Computed values

We ran HSE06 with spin–orbit coupling on hole carriers in strontium gallium phosphide (Sr₃Ga₂P₄) (space group Pnnm) and found that its Seebeck coefficient at room temperature and a carrier concentration of 1e+18 cm⁻³ is 454 μV/K, its Seebeck coefficient at room temperature and a carrier concentration of 1e+19 cm⁻³ is 261 μV/K and its Seebeck coefficient at room temperature and a carrier concentration of 1e+20 cm⁻³ is 99 μV/K. When hole carriers in barium hexafluoronickelate(IV) (BaNiF₆) (space group R-3m) is calculated with r2SCAN+U with spin–orbit coupling, the Seebeck coefficient at room temperature and a carrier concentration of 1e+18 cm⁻³ is 679 μV/K, the Seebeck coefficient at room temperature and a carrier concentration of 1e+19 cm⁻³ is 481 μV/K, the Seebeck coefficient at room temperature and a carrier concentration of 1e+20 cm⁻³ is 287 μV/K and the Seebeck coefficient at room temperature and a carrier concentration of 1e+21 cm⁻³ is 127 μV/K. When electrons in BN (space group F-43m) is calculated with HSE06 with spin–orbit coupling, the Seebeck coefficient at room temperature and a carrier concentration of 1e+18 cm⁻³ is -473 μV/K, the Seebeck coefficient at room temperature and a carrier concentration of 1e+19 cm⁻³ is -278 μV/K, the Seebeck coefficient at room temperature and a carrier concentration of 1e+20 cm⁻³ is -109 μV/K and the Seebeck coefficient at room temperature and a carrier concentration of 1e+21 cm⁻³ is -26 μV/K. When hole carriers in barium perchlorate (Ba(ClO₄)₂) (space group Fddd) is calculated with HSE06 with spin–orbit coupling (remark: The holes are so heavy that they may hop rather than move in bands, which the calculation assumes), the Seebeck coefficient at room temperature and a carrier concentration of 1e+18 cm⁻³ is 784 μV/K, the Seebeck coefficient at room temperature and a carrier concentration of 1e+19 cm⁻³ is 586 μV/K, the Seebeck coefficient at room temperature and a carrier concentration of 1e+20 cm⁻³ is 387 μV/K and the Seebeck coefficient at room temperature and a carrier concentration of 1e+21 cm⁻³ is 192 μV/K. We ran HSE06 with spin–orbit coupling on hole carriers in CaFe2O4-type BaLa₂O₄ and found that its Seebeck coefficient at room temperature and a carrier concentration of 1e+18 cm⁻³ is 700 μV/K, its Seebeck coefficient at room temperature and a carrier concentration of 1e+19 cm⁻³ is 502 μV/K, its Seebeck coefficient at room temperature and a carrier concentration of 1e+20 cm⁻³ is 306 μV/K and its Seebeck coefficient at room temperature and a carrier concentration of 1e+21 cm⁻³ is 129 μV/K. We ran r2SCAN with spin–orbit coupling on CB electrons in Sr₃TeSe₂ (space group Immm) and found that its Seebeck coefficient at room temperature and a carrier concentration of 1e+18 cm⁻³ is -487 μV/K, its Seebeck coefficient at room temperature and a carrier concentration of 1e+19 cm⁻³ is -292 μV/K, its Seebeck coefficient at room temperature and a carrier concentration of 1e+20 cm⁻³ is -120 μV/K and its Seebeck coefficient at room temperature and a carrier concentration of 1e+21 cm⁻³ is -29 μV/K. When CB electrons in tantalum manganese iron germanide (TaMnFeGe) (space group F-43m) is calculated with r2SCAN with spin–orbit coupling (remark: The undoped crystal's own electrons and holes change the coefficient by 10 μV/K or more up to 10¹⁹ per cm³ at 600 K and up to 10²⁰ at 900 K, and the second set's often at heavier doping and lower temperature too. Those values, of which some even have their sign reversed, hang on the gap, and on giving electrons and holes the same relaxation time. HSE06 gives these bands a gap of 1.21 eV), the Seebeck coefficient at room temperature and a carrier concentration of 1e+18 cm⁻³ is -505 μV/K, the Seebeck coefficient at room temperature and a carrier concentration of 1e+19 cm⁻³ is -311 μV/K, the Seebeck coefficient at room temperature and a carrier concentration of 1e+20 cm⁻³ is -153 μV/K and the Seebeck coefficient at room temperature and a carrier concentration of 1e+21 cm⁻³ is -109 μV/K. When CB electrons in calcium titanium oxide (Ca₂Ti₇O₁₆) (space group R-3) is calculated with r2SCAN with spin–orbit coupling (remark: The electrons are so heavy that they may hop rather than move in bands, which the calculation assumes), the Seebeck coefficient at room temperature and a carrier concentration of 1e+18 cm⁻³ is -806 μV/K, the Seebeck coefficient at room temperature and a carrier concentration of 1e+19 cm⁻³ is -607 μV/K, the Seebeck coefficient at room temperature and a carrier concentration of 1e+20 cm⁻³ is -409 μV/K and the Seebeck coefficient at room temperature and a carrier concentration of 1e+21 cm⁻³ is -214 μV/K. We ran HSE06 with spin–orbit coupling on hole carriers in barium aluminum niobium oxide (BaAlNbO₅) (space group C2/c) and found that its Seebeck coefficient at room temperature and a carrier concentration of 1e+18 cm⁻³ is 700 μV/K, its Seebeck coefficient at room temperature and a carrier concentration of 1e+19 cm⁻³ is 502 μV/K, its Seebeck coefficient at room temperature and a carrier concentration of 1e+20 cm⁻³ is 308 μV/K and its Seebeck coefficient at room temperature and a carrier concentration of 1e+21 cm⁻³ is 136 μV/K. We ran r2SCAN with spin–orbit coupling on holes in Ag2PdCl4 (space group Cmce) (remark: The undoped crystal's own electrons and holes change the coefficient by 10 μV/K or more up to 10¹⁸ per cm³ at 900 K, and the second set's often at heavier doping and lower temperature too. Those values hang on the gap, and on giving electrons and holes the same relaxation time. r2SCAN usually makes a gap too narrow. HSE06 gives these bands a gap of 2.32 eV) and found that its Seebeck coefficient at room temperature and a carrier concentration of 1e+18 cm⁻³ is 575 μV/K, its Seebeck coefficient at room temperature and a carrier concentration of 1e+19 cm⁻³ is 380 μV/K, its Seebeck coefficient at room temperature and a carrier concentration of 1e+20 cm⁻³ is 206 μV/K and its Seebeck coefficient at room temperature and a carrier concentration of 1e+21 cm⁻³ is 92 μV/K. When electrons in Tl2TiO3 (space group Pnma) is calculated with r2SCAN with spin–orbit coupling, the Seebeck coefficient at room temperature and a carrier concentration of 1e+18 cm⁻³ is -395 μV/K, the Seebeck coefficient at room temperature and a carrier concentration of 1e+19 cm⁻³ is -206 μV/K, the Seebeck coefficient at room temperature and a carrier concentration of 1e+20 cm⁻³ is -70 μV/K and the Seebeck coefficient at room temperature and a carrier concentration of 1e+21 cm⁻³ is -34 μV/K. When holes in Sr2BN2Cl (space group Pnma) is calculated with HSE06 with spin–orbit coupling, the Seebeck coefficient at room temperature and a carrier concentration of 1e+18 cm⁻³ is 684 μV/K, the Seebeck coefficient at room temperature and a carrier concentration of 1e+19 cm⁻³ is 486 μV/K, the Seebeck coefficient at room temperature and a carrier concentration of 1e+20 cm⁻³ is 291 μV/K and the Seebeck coefficient at room temperature and a carrier concentration of 1e+21 cm⁻³ is 112 μV/K. We ran HSE06 with spin–orbit coupling on hole carriers in niobium oxytrifluoride (NbOF₃) (space group Cmcm) and found that its Seebeck coefficient at room temperature and a carrier concentration of 1e+18 cm⁻³ is 651 μV/K, its Seebeck coefficient at room temperature and a carrier concentration of 1e+19 cm⁻³ is 453 μV/K, its Seebeck coefficient at room temperature and a carrier concentration of 1e+20 cm⁻³ is 260 μV/K and its Seebeck coefficient at room temperature and a carrier concentration of 1e+21 cm⁻³ is 89 μV/K. We ran HSE06 with spin–orbit coupling on CB electrons in LiSr₂SiO₄F (space group P2₁/m) and found that its Seebeck coefficient at room temperature and a carrier concentration of 1e+18 cm⁻³ is -396 μV/K, its Seebeck coefficient at room temperature and a carrier concentration of 1e+19 cm⁻³ is -206 μV/K and its Seebeck coefficient at room temperature and a carrier concentration of 1e+20 cm⁻³ is -65 μV/K. We ran HSE06 with spin–orbit coupling on hole carriers in Mg₂CdSeS₂ (space group Cmc2₁) and found that its Seebeck coefficient at room temperature and a carrier concentration of 1e+18 cm⁻³ is 615 μV/K, its Seebeck coefficient at room temperature and a carrier concentration of 1e+19 cm⁻³ is 418 μV/K, its Seebeck coefficient at room temperature and a carrier concentration of 1e+20 cm⁻³ is 226 μV/K and its Seebeck coefficient at room temperature and a carrier concentration of 1e+21 cm⁻³ is 79 μV/K. We ran HSE06 with spin–orbit coupling on hole carriers in silver phosphide (Ag₃P₁₁) (space group Cm) and found that its Seebeck coefficient at room temperature and a carrier concentration of 1e+18 cm⁻³ is 380 μV/K, its Seebeck coefficient at room temperature and a carrier concentration of 1e+19 cm⁻³ is 192 μV/K, its Seebeck coefficient at room temperature and a carrier concentration of 1e+20 cm⁻³ is 59 μV/K and its Seebeck coefficient at room temperature and a carrier concentration of 1e+21 cm⁻³ is 25 μV/K. When CB electrons in cadmium sulfate (CdSO₄) (space group Cmcm) is calculated with HSE06 with spin–orbit coupling, the Seebeck coefficient at room temperature and a carrier concentration of 1e+18 cm⁻³ is -389 μV/K, the Seebeck coefficient at room temperature and a carrier concentration of 1e+19 cm⁻³ is -200 μV/K and the Seebeck coefficient at room temperature and a carrier concentration of 1e+20 cm⁻³ is -61 μV/K. We ran r2SCAN with spin–orbit coupling on CB electrons in Mg₂OS (space group Pmmn) and found that its Seebeck coefficient at room temperature and a carrier concentration of 1e+18 cm⁻³ is -430 μV/K, its Seebeck coefficient at room temperature and a carrier concentration of 1e+19 cm⁻³ is -238 μV/K, its Seebeck coefficient at room temperature and a carrier concentration of 1e+20 cm⁻³ is -86 μV/K and its Seebeck coefficient at room temperature and a carrier concentration of 1e+21 cm⁻³ is -27 μV/K. When hole carriers in Mg₂InPN₄ (space group Pmn2₁) is calculated with r2SCAN with spin–orbit coupling, the Seebeck coefficient at room temperature and a carrier concentration of 1e+18 cm⁻³ is 670 μV/K, the Seebeck coefficient at room temperature and a carrier concentration of 1e+19 cm⁻³ is 471 μV/K, the Seebeck coefficient at room temperature and a carrier concentration of 1e+20 cm⁻³ is 275 μV/K and the Seebeck coefficient at room temperature and a carrier concentration of 1e+21 cm⁻³ is 92 μV/K. When hole carriers in monoclinic magnesium nickel hydride is calculated with r2SCAN with spin–orbit coupling, the Seebeck coefficient at room temperature and a carrier concentration of 1e+18 cm⁻³ is 683 μV/K, the Seebeck coefficient at room temperature and a carrier concentration of 1e+19 cm⁻³ is 485 μV/K, the Seebeck coefficient at room temperature and a carrier concentration of 1e+20 cm⁻³ is 290 μV/K and the Seebeck coefficient at room temperature and a carrier concentration of 1e+21 cm⁻³ is 121 μV/K. We ran r2SCAN with spin–orbit coupling on hole carriers in thorium nitride chloride (ThNCl) (space group P4/nmm) and found that its Seebeck coefficient at room temperature and a carrier concentration of 1e+18 cm⁻³ is 706 μV/K, its Seebeck coefficient at room temperature and a carrier concentration of 1e+19 cm⁻³ is 508 μV/K, its Seebeck coefficient at room temperature and a carrier concentration of 1e+20 cm⁻³ is 310 μV/K and its Seebeck coefficient at room temperature and a carrier concentration of 1e+21 cm⁻³ is 119 μV/K. When hole carriers in zircon-type thorium germanate is calculated with r2SCAN with spin–orbit coupling, the Seebeck coefficient at room temperature and a carrier concentration of 1e+18 cm⁻³ is 733 μV/K, the Seebeck coefficient at room temperature and a carrier concentration of 1e+19 cm⁻³ is 535 μV/K, the Seebeck coefficient at room temperature and a carrier concentration of 1e+20 cm⁻³ is 339 μV/K and the Seebeck coefficient at room temperature and a carrier concentration of 1e+21 cm⁻³ is 156 μV/K. We ran r2SCAN with spin–orbit coupling on CB electrons in CrB-type strontium monogermanide (remark: The undoped crystal's own electrons and holes change the coefficient by 10 μV/K or more up to 10²¹ per cm³ at 300 K, up to 10²¹ at 600 K and up to 10²¹ at 900 K, and the second set's often at heavier doping and lower temperature too. Those values hang on the overlap, and on giving electrons and holes the same relaxation time. r2SCAN can close a real gap) and found that its Seebeck coefficient at room temperature and a carrier concentration of 1e+18 cm⁻³ is -3 μV/K, its Seebeck coefficient at room temperature and a carrier concentration of 1e+19 cm⁻³ is -3 μV/K, its Seebeck coefficient at room temperature and a carrier concentration of 1e+20 cm⁻³ is -3 μV/K and its Seebeck coefficient at room temperature and a carrier concentration of 1e+21 cm⁻³ is -5 μV/K. We ran r2SCAN with spin–orbit coupling on hole carriers in Pb₂VO₂F₅ (space group P-1) and found that its Seebeck coefficient at room temperature and a carrier concentration of 1e+18 cm⁻³ is 654 μV/K, its Seebeck coefficient at room temperature and a carrier concentration of 1e+19 cm⁻³ is 456 μV/K, its Seebeck coefficient at room temperature and a carrier concentration of 1e+20 cm⁻³ is 262 μV/K and its Seebeck coefficient at room temperature and a carrier concentration of 1e+21 cm⁻³ is 89 μV/K.